Calculated properties

Formula, Symmetry, Functional, Result
RuNi3Y2Ge4, "P-4m2, tetragonal", DFT-r2SCAN, unit cell volume (Z = 1) 160.9 Å³; volume per atom 16.09 Å³
FeSi-type AlPt, -, r2SCAN-L, conventional cell volume (Z = 4) 117.7 Å³; volume per atom 14.71 Å³
Pd3Ni3Si2P, "P-62m, hexagonal", DFT (LDA), volume of the unit cell (9 atoms) 107.2 Å³; volume per atom 11.91 Å³
ZnO, -, DFT-r2SCAN, conventional cell volume (Z = 2) 47.51 Å³